Calculated properties

Compound	Symmetry	System	Functional	Remark	E_form (EF at midgap) [eV]
Ca2O8Ti3	C2/m	substitutional La on the Ca site, under the most favorable growth conditions for the defect	r2SCAN with HSE06 band edges	further charges may be stable	-1.39